Within DFT-r2SCAN, V3Se2S2 in C2/m is found to have a mean Bader basin volume (V) of 10.2 Å³, a mean Bader basin volume (Se) of 25.1 Å³ and a mean Bader basin volume (S) of 23.3 Å³.

Cu on an AlAs(110) substrate was studied in r2SCAN with HSE06 band edges (remark: this method failed a lab check: a barrier's change between two contacts on one III–V crystal; this method failed a lab check: a barrier's change between two nitrides or other such compounds on Si or Ge), where its electron barrier equals 0.78 eV and its hole barrier equals 1.21 eV.

Within r2SCAN+rVV10, AlBe₂F₁₄H₄InNNa₂Tl₃ in P1, triclinic is found to have a bulk modulus of 33 GPa.

C₃Ge₁₁InSn₃ in P1, triclinic (two solute atoms near each other) was studied in DFT-r2SCAN, where its density of states within about 0.4 eV of the Fermi level equals 0.212 states/eV per atom.

Within HSE06+D3(BJ), C₁₂H₁₂CrO₆ in R3, rhombohedral (at 0.5 GPa) is found to have a computed smallest direct gap of 4.444 eV.

Within DFT-r2SCAN, AsCaP₂ in P1̄, triclinic is found to have an absorption of a small sphere in water (400 to 700 nm) of 6.4 μm²/μm³ and an absorption of a small sphere in water (700 to 1350 nm) of 1.0 μm²/μm³.

Within DFT-r2SCAN, CrCoRuSi in F-43m is found to have a permittivity at 633 nm (ε1) of 21 and a permittivity at 633 nm (ε2) of 16.

A (134̄0)-oriented surface of Be₂₅MgTe₂₆ in P3, trigonal was studied in DFT-r2SCAN, where its surface energy equals 0.4 J/m2.

Carbon on the oxygen site in alpha-lead(II) oxide in P4/nmm, tetragonal was studied in DFT-HSE06 (remark: further charges may be stable), where its zero phonon line (electron capture at charge +3) equals 1.12 eV, its relaxation energy (electron capture at charge +3) equals 0.44 eV, its mean phonon energy (electron capture at charge +3) equals 64 meV, its classical barrier to nonradiative capture (electron capture at charge +3) equals 0.26 eV, its emission peak if radiative (electron capture at charge +3) equals 0.68 eV and its emission width at 300 K (electron capture at charge +3) equals 0.43 eV.

Within DFT-r2SCAN, LaNi₅Sn₂ in Immm, orthorhombic is found to have an absorption of a small sphere in water (400 to 700 nm) of 21 μm²/μm³ and an absorption of a small sphere in water (700 to 1350 nm) of 5.3 μm²/μm³.

C₁₃H₁₃NO₂ in P1̄, triclinic was studied in r2SCAN+rVV10, where its electrons per atom (filled shells, C 2p) equals 2.8, its band centre from the valence band top (filled shells, C 2p) equals -4.98 eV, its electrons per atom (filled shells, H 1s) equals 0.7, its band centre from the valence band top (filled shells, H 1s) equals -5.20 eV, its electrons per atom (filled shells, O 2p) equals 4.5 and its band centre from the valence band top (filled shells, O 2p) equals -4.34 eV.

Ba2SrAl2As4 in C2/m was studied in r2SCAN+rVV10, where its energy above hull equals 25 meV/atom, its cohesive energy equals 4.06 eV/atom and its density equals 4.73 g/cm³.

ordered W₀.₂₅Mo₀.₇₅Cr in Pmmm, orthorhombic was studied in DFT-r2SCAN, where its net moment equals 0.1 μB/atom.

NaC₃H₂O₃N₃·H₂O in P1̄, triclinic was studied in r2SCAN+rVV10, where its hole density of states mass equals 18 m_e, its effective density of valence states at 300 K equals 1.9e+21 per cm³ and its distance to the next valence band equals 0.01 eV.

SeTe₂ in P3̄m1, trigonal was studied in r2SCAN+rVV10, where its interband ε2 (3 eV) equals 1.5 and its interband ε2 (5 eV) equals 0.41.

IrLa₂Y in Pnma, orthorhombic was studied in DFT-r2SCAN, where its field gradient Vzz (La) equals -6.05 ×10²¹ V/m², its field gradient's asymmetry (La) equals 0.66, its quadrupole coupling size (La) equals 30.1 MHz, its highest NQR line (La) equals 6.16 MHz, its field gradient Vzz (Y) equals -8.87 ×10²¹ V/m² and its field gradient's asymmetry (Y) equals 0.18.

Ge₂NiTi₂ in Pmn2₁, orthorhombic was studied in DFT-r2SCAN, where its volume equals 15 Å³/atom.

Within DFT-r2SCAN, RuTa₃Zr₂ in P6₃/mmc, hexagonal is found to have a wavelength (dip in reflectance) of 400 nm and a reflectance (dip in reflectance) of 46 %.

MgF₂(100)/RuAl(100) was studied in r2SCAN+rVV10 (remark: this method missed its lab check), where its electronic permittivity of the film along the normal equals 1.96.

Within DFT-r2SCAN, Al₃Y₂ in Fdd2, orthorhombic is found to have an energy of formation of -0.5 eV/atom.

Within r2SCAN+U+rVV10, MoBr3 in P63/mcm (at 600 K) is found to have a lattice thermal conductivity within one 100 nm grain (a) of 0.26 W/(m K), a lattice thermal conductivity within one 100 nm grain (b) of 0.26 W/(m K) and a lattice thermal conductivity within one 100 nm grain (c) of 3.8 W/(m K).

Within DFT-r2SCAN, AgMnPt₄ in P4/mmm, tetragonal (remark: with spin-orbit coupling) is found to have an energy above competing phases of 41 meV/atom.

WMo2Te6 in P-6m2 was studied in r2SCAN shifted to the HSE06 gap with spin–orbit coupling, where its refractive index at long wavelengths equals 3.77, its electronic permittivity equals 14.2, its refractive index at 589 nm equals 4.56, its birefringence at long wavelengths equals 0.855, its birefringence at 589 nm equals 1.189 and its onset of direct absorption at 1 per μm equals 1.22 eV.

BaO₆ in C2/c, monoclinic was studied in DFT-r2SCAN, where its mean linear thermal expansion at 300 K equals 49.0 ppm/K, its mean Gruneisen parameter at 300 K equals 1.50, its thermal pressure at 300 K equals 3.1 MPa/K, its zero point swelling equals 1.52 % of volume, its volume at 300 K equals 17.06 Å³/atom and its density at 300 K equals 3.24 g/cm³.